First-principles data

ZnMnF6 (R-3); r²SCAN+U; calculated energy gap: 3.2 eV
PbAc2I2 (R-3m); HSE06; calculated energy gap: 0.7 eV
HgZn4S3Se2 (Imm2), +1.2% biaxial strain parallel to (100); vdW-DF-cx; calculated energy gap: 1.0 eV
Hf6CoBi2 (P-62m); r2SCAN; calculated energy gap: 0.0 eV
Hf2RuPdP2 (I-42d); LDA; calculated energy gap: 0.7 eV
LiMg4Au3Al4O12 (C2/m); HSE06; calculated energy gap: 2.2 eV
RbLaCdS3 (Cmcm); HSE06; calculated energy gap: 3.5 eV
Sr2ScPt4Si3 (P-4m2); r2SCAN; calculated energy gap: 0.0 eV